First-principles data

Task: estimate the r2SCAN meta-GGA result for SrIrAl4 (#51).
Answer: mean Bader atomic volume of strontium 19.2 Å3, mean Bader atomic volume of iridium 41.9 Å3 and mean Bader atomic volume of aluminum 14.6 Å3

Task: estimate the r2SCAN meta-GGA result for Pd4AuZn5 (#123).
Answer: mean Bader atomic volume of palladium 16.7 Å3, mean Bader atomic volume of gold 19.5 Å3 and mean Bader atomic volume of zinc 11.3 Å3